Computed values

| formula | space group | theory | volume of the conventional unit cell (52 atoms) [Å³] |
|---|---|---|---|
| K3Ga3Sn12Ge8 | Pm-3n | r²SCAN | 1539 |